DFT results

Calculations on RuO5As (space group P4/n, tetragonal) with r2SCAN yield a cell volume of 156.7 Å³, a number of atoms in the cell of 14 and a volume per atom of 11.19 Å³. With SevenNet-0 (machine-learned potential), we obtain for Zn2Ni2MoTi (space group P-3m1, trigonal) a conventional cell volume of 80.44 Å³ and a number of formula units Z of 1. Calculations on Ba5As2PO (space group Cmc21) with r2SCAN+rVV10 yield a unit-cell volume (Z = 4) of 1128 Å³. With r2SCAN, we obtain for MnP-type zirconium monotelluride a unit-cell volume of 198.3 Å³ and a number of formula units Z of 4. Calculations on Sn2STe (space group Cm, monoclinic) with PET-OMat-S (machine-learned potential) yield a cell volume of 232.9 Å³ and a number of formula units Z of 2. Calculations on MoW (space group P4/mmm) with AM05 yield a conventional cell volume of 31.73 Å³ and a number of formula units Z of 1. Calculations on Ba4Ge2O (space group P21/m, monoclinic) with r2SCAN yield a unit cell volume (Z = 2) of 487.6 Å³. Calculations on LaKGeSe4 (space group P21, monoclinic) with PBE yield a volume of the unit cell of 451.6 Å³ and a number of formula units Z of 2. With rev-vdW-DF2, we obtain for Cu2VSe4 (space group P-42m) a unit-cell volume (7 atoms) of 161.0 Å³ and a volume per atom of 22.99 Å³. Calculations on La2Ni3PdSb4 (space group Pccm) with r2SCAN yield a volume of the conventional unit cell of 416.8 Å³ and a number of atoms in the cell of 20. Calculations on TiLuGe (space group P4/nmm, tetragonal) with r2SCAN yield a cell volume V of 119.8 Å³ and a number of formula units Z of 2. Calculations on S (sulfur) (space group C2/c, monoclinic) with rev-vdW-DF2 yield a cell volume (64 atoms) of 1546 Å³. With r2SCAN+U, we obtain for ZnCr2O4 (space group Fd-3m) a conventional cell volume (Z = 8) of 577.9 Å³. With PBEsol, we obtain for ZnY2GeN4 (space group I-42m) a conventional cell volume of 232.4 Å³ and a number of formula units Z of 2. Calculations on SnScAuS3 (space group Cmcm, orthorhombic) with r2SCAN yield a unit cell volume of 538.1 Å³ and a number of atoms in the cell of 24. With r2SCAN+rVV10, we obtain for WPb3O6 (space group C2/m, monoclinic) a cell volume V of 301.3 Å³ and a number of atoms in the cell of 20.